DFT results

## Ir5Zn2GeB2 [Pmmm, orthorhombic]
r2SCAN meta-GGA results
cell volume (Z = 1): 126.1 Å³
volume per atom: 12.61 Å³

## Pd2Cd5In [P3m1]
DFT (PBEsol) results
cell volume (8 atoms): 155.4 Å³
volume per atom: 19.42 Å³

## Cs2CoSeSF [Cm, monoclinic]
r2SCAN meta-GGA results
cell volume: 279.1 Å³
number of formula units Z: 2

## carbon disulfide (CS2) [Cmce, orthorhombic]
HSE06+D3 results
cell volume (Z = 4): 354.2 Å³
volume per atom: 29.52 Å³

## GeHf2N4 [P21/m]
DFT (PBEsol) results
cell volume: 203.7 Å³
number of formula units Z: 2

## BaAg7F12 [Im-3, cubic]
r2SCAN meta-GGA results
cell volume (40 atoms): 616.0 Å³

## La2Mn2C2N [C2/m, monoclinic]
r2SCAN meta-GGA results
cell volume (14 atoms): 202.9 Å³

## HfZrCoSi2 [I-4m2, tetragonal]
SevenNet-l3i5 (machine-learned potential) results
cell volume: 166.1 Å³
number of atoms in the cell: 10
volume per atom: 16.61 Å³

## YTi2Ir2 [Fmmm]
DFT-LDA results
cell volume: 367.3 Å³
number of formula units Z: 4
volume per atom: 18.36 Å³

## Sc3Si [Pm-3m, cubic]
DFT (PBEsol) results
cell volume: 76.83 Å³
number of atoms in the cell: 4

## ScTe [P-6m2]
MS-B86bl results
cell volume: 51.18 Å³
number of formula units Z: 1

## Zr3CS3 [P21/m]
r2SCAN meta-GGA results
cell volume (Z = 2): 256.8 Å³